Computed values

compound; space group; functional; remark; result
Tl₂GaTi(AsO₄)₃; No. 198; r²SCAN; -; "volume of the unit cell 1054 Å³; number of formula units Z 4; volume per atom 13.87 Å³"
TiNb2TaO8; Pm; r²SCAN; -; "volume of the unit cell (Z = 1) 138.3 Å³; volume per atom 11.52 Å³"
Hg₆SeS₂Te₃; No. 157; PET-OMat-S (machine-learned potential); -; "volume of the unit cell 390.4 Å³; number of formula units Z 1; volume per atom 32.53 Å³"
HfTiSe₄; No. 10; rVV10; -; "volume of the unit cell 144.7 Å³; number of atoms in the cell 6"
SrMgTiPt₂; No. 119; HSE12s; -; "volume of the unit cell 210.9 Å³; number of formula units Z 2"
TiZr₂; No. 194; r²SCAN; doubtful; "volume of the unit cell 266.4 Å³; number of atoms in the cell 12"
ZrRuCoGa; No. 216; PET-OMat-S (machine-learned potential); -; "volume of the unit cell (16 atoms) 236.7 Å³; volume per atom 14.79 Å³"
InBPAs; No. 25; PET-MAD-S 1.6 (machine-learned potential); -; "volume of the unit cell 75.69 Å³; number of atoms in the cell 4"